DFT results

With MACE-MPA-0 (machine-learned potential), we obtain for MgAg₆Al intermetallic (P6̄m2) a volume of the unit cell (Z = 1) of 140.2 Å³ and a volume per atom of 17.53 Å³. With DFT-HSE06, we obtain for cesium cadmium tin selenide (Cs₂CdSn₃Se₈) (P2₁2₁2₁) a unit cell volume of 2082 Å³ and a number of formula units Z of 4. Calculations on lutetium aluminum oxide (LuAl₃O₆) (R3) with DFT-r2SCAN yield a cell volume V (hexagonal axes, 30 atoms) of 285.4 Å³. With TPSS, we obtain for Ag₂RhCu intermetallic (P4mm) a cell volume of 59.51 Å³, a number of atoms in the cell of 4 and a volume per atom of 14.88 Å³.